DFT results

Task: estimate the r2SCAN+rVV10 result for Ac2CoSi (P63/mmc) (remark: the magnetic order is undecided).
Answer: magnetic moment 0.19 μB/formula unit